DFT results

r2SCAN meta-GGA predicts that AgLi2NaS4Sr2 [Cm] has a mean interatomic distance between lithium and its 4 nearest neighbouring atoms of 2.630 Å and a mean interatomic distance between silver and its 4 nearest neighbouring atoms of 2.610 Å.